HSE06 with spin–orbit coupling gives InAs0.1875Sb0.8125/InSb on InSb(001) (remark: a layer has next to no gap) a conduction band offset Ec(InSb) − Ec(InAs0.1875Sb0.8125) of 0.224 eV, a valence band offset Ev(InAs0.1875Sb0.8125) − Ev(InSb) of -0.0174 eV, a calculated band gap of InAs0.1875Sb0.8125 of -0.130 eV and a calculated band gap of InSb of 0.0771 eV.
HSE06 with spin–orbit coupling predicts that hole-type charge carriers in Y2P4O13 (space group No. 20) has a Seebeck coefficient at 300 K and a carrier concentration of 1e+18 cm⁻³ of 698 uV/K, a Seebeck coefficient at 300 K and a carrier concentration of 1e+19 cm⁻³ of 500 uV/K, a Seebeck coefficient at 300 K and a carrier concentration of 1e+20 cm⁻³ of 303 uV/K and a Seebeck coefficient at 300 K and a carrier concentration of 1e+21 cm⁻³ of 114 uV/K.
r²SCAN gives LiCmTiO4 (space group No. 129) a splitting between the top valence band and the next same-spin band of 0.24 eV.
r2SCAN+rVV10 predicts that the francium potassium scandium chloride Fr2KScCl6 (space group No. 225) has a 3p-projected electron count per K site in the occupied bands of 6.0, an occupied K 3p band centre relative to the VBM of -10.93 eV, a 3d-projected electron count per Sc site in the occupied bands of 1.5, a 3p-projected electron count per Cl site in the occupied bands of 5.6 and an occupied Cl 3p band centre relative to the VBM of -1.02 eV.
r²SCAN gives substitutional Sb on the Ti site in Ti-Ag compound Ti2Ag (space group No. 139) (1-in-18 replacement) a DOS within ~0.4 eV of EF of 0.769 states/eV per atom.
r²SCAN predicts that the barium rhodium gold oxide Ba5RhAu2O (space group No. 36) has a formation enthalpy of -1.00 eV atom⁻¹.
r²SCAN predicts that the Ti-Mn-Fe compound Ti6Mn5Fe (space group No. 71) has a density of 6.22 g/cc.
LDA gives ordered AlSb0.375P0.625 (space group No. 5) a harmonic mean of the directional hole effective masses of 0.336 mₑ.
r²SCAN gives the Sc-Co-Ni compound Sc5Co4Ni (space group No. 123) (remark: metallic, and in good metals electrons carry most of the heat) a bulk/shear modulus ratio of 1.62, a longitudinal speed of sound of 5.82 km/s, a S-wave velocity VS of 3.38 km/s, a Debye-averaged speed of sound of 3.75 km/s, a Debye temperature TD of 448 K and a glass limit of κ_lat of 1.1 W/m·K.
MS1 predicts that SrAg2S2 (space group I4/mmm) has a formation enthalpy of -0.82 eV atom⁻¹.
r²SCAN gives the Mg-Au-Al compound Mg3Au4Al2 (space group No. 12) a minimum Au–Al interatomic distance of 2.50 Å and a minimum Mg–Au interatomic distance of 2.80 Å.
r2SCAN+rVV10 predicts that a (210)-oriented luzonite-type In0.25Ga0.75As surface (top layer As, then InGa and, on the other side, top layer As, then 2 Ga) has an average surface energy of the two slab faces of 1.02 J/m^2 and a mean tensile surface stress averaged over in-plane directions of 1.8 N/m.